Calculated properties

At the PBEsol level, rhombohedral Au2Ga2Mg2Zr (No. 166) shows a conventional cell volume (hexagonal axes) of 387.3 Å³ and a number of atoms in the cell of 21.
According to rVV10, beta-InSe (P63/mmc) has a unit cell volume (Z = 4) of 247.1 Å³.
At the r2SCAN+D3(BJ)-ATM level, monoclinic C10H4Br4N2 (No. 9) shows a unit-cell volume (Z = 4) of 1229 Å³.
According to r2SCAN, monoclinic K2H2P2O6·H2O (No. 14) has a conventional cell volume of 789.6 Å³, a number of formula units Z of 4 and a volume per atom of 13.16 Å³.
According to r2SCAN, tetragonal Ga2N5Sc3 (No. 119) has a unit cell volume of 265.1 Å³ and a number of atoms in the cell of 20.
According to PET-OMat-S (machine-learned potential), trigonal Ga3Ni2 (No. 164) has a unit-cell volume of 70.46 Å³ and a number of atoms in the cell of 5.
According to PET-OMAD-S (machine-learned potential), GaBP2 (P3m1) has a cell volume V of 62.05 Å³ and a number of atoms in the cell of 4.
At the PBE level, monoclinic Co5Cu (No. 8) shows a cell volume V (Z = 2) of 132.3 Å³.
At the r2SCAN level, monoclinic CoCuZr2 (No. 11) shows a volume of the conventional unit cell of 135.1 Å³, a number of atoms in the cell of 8 and a volume per atom of 16.89 Å³.
At the SOGGA level, SnPbC3Si3 (Pm) shows a unit cell volume (8 atoms) of 120.9 Å³.
According to HSE06, Mn3Ge (P63/mmc) (remark: doubtful) has a cell volume of 131.6 Å³ and a number of formula units Z of 2.
According to LAK, rhombohedral MgO2Zn (No. 160) has a unit cell volume (hexagonal axes) of 144.9 Å³ and a number of atoms in the cell of 12.
At the rev-vdW-DF2 level, rhombohedral BiGeSe3 (No. 148) shows a unit cell volume (hexagonal axes, Z = 6) of 834.9 Å³.
At the HISS level, WZrSi2 (Imm2) shows a unit cell volume of 129.9 Å³, a number of atoms in the cell of 8 and a volume per atom of 16.23 Å³.
According to PBE+U, hexagonal Au8B2EuTm (No. 191) has a volume of the conventional unit cell (Z = 1) of 223.9 Å³ and a volume per atom of 18.66 Å³.
According to MACE-MPA-0 (machine-learned potential), wurtzite CdS (P63mc) has a unit cell volume (Z = 2) of 105.3 Å³ and a volume per atom of 26.32 Å³.
At the PBEsol level, CsScW2O8 (P-3m1) shows a unit cell volume of 237.9 Å³ and a number of atoms in the cell of 12.
According to r2SCAN, orthorhombic AlCoFe2 (No. 71) has a volume of the conventional unit cell of 94.88 Å³ and a number of atoms in the cell of 8.
According to PET-MAD-S 1.6 (machine-learned potential), orthorhombic N3ScV2 (No. 71) has a conventional cell volume of 112.8 Å³ and a number of formula units Z of 2.
According to r2SCAN, monoclinic Co2NiRhW2 (No. 5) has a unit cell volume (Z = 2) of 151.8 Å³ and a volume per atom of 12.65 Å³.
According to r2SCAN-L, LiCd2GaSeS3 (Cm) has a conventional cell volume of 376.6 Å³ and a number of formula units Z of 2.
At the SevenNet-l3i5 (machine-learned potential) level, orthorhombic SSe2TeZn4 (No. 65) shows a volume of the conventional unit cell of 315.7 Å³ and a number of formula units Z of 2.
According to r2SCAN, Hg3Cd4Te6I2 (Cm) has a volume of the unit cell of 1104 Å³ and a number of formula units Z of 2.
At the r2SCAN+rVV10 level, orthorhombic CaNi2Si (No. 59) shows a cell volume (8 atoms) of 132.8 Å³.
According to r2SCAN, tetragonal CuLaO7Ta2 (No. 119) has a cell volume V of 291.1 Å³, a number of atoms in the cell of 22 and a volume per atom of 13.23 Å³.
According to r2SCAN, rhombohedral O7U2Y (No. 166) has a unit cell volume (hexagonal axes) of 385.5 Å³ and a number of formula units Z of 3.
At the r2SCAN level, hexagonal HLaTe (No. 187) shows a cell volume V of 69.33 Å³ and a number of atoms in the cell of 3.
According to PBE, zinc-blende SnC (F-43m) has a volume of the unit cell (Z = 4) of 131.8 Å³.
At the r2SCAN+rVV10 level, Ag3Au2 (C2/m) shows a cell volume of 170.3 Å³ and a number of formula units Z of 2.
At the r2SCAN level, rhombohedral Ag2AuPt (No. 160) shows a volume of the conventional unit cell (hexagonal axes, Z = 3) of 199.7 Å³.
According to LDA, orthorhombic I3In2Na (No. 71) has a volume of the unit cell of 430.0 Å³, a number of atoms in the cell of 12 and a volume per atom of 35.84 Å³.
According to PBE, tetragonal HfO7Pb3Zr (No. 107) has a conventional cell volume of 373.5 Å³, a number of atoms in the cell of 24 and a volume per atom of 15.56 Å³.